1. Zn6RuFe in Cmcm: HSE12s (remark: not the ground state; doubtful: it includes the strain energy of another functional's geometry) ΔE_mix vs. I4/mmm RuZn3 and I4/mmm FeZn3 -43.30 meV atom⁻¹